Calculated properties

formula & space group & functional & electronic band gap at the r2SCAN+SOC level [eV] \\
\hline
Sr$_3$CdPdO$_6$ & R-3c & r2SCAN with spin–orbit coupling & 2.22 \\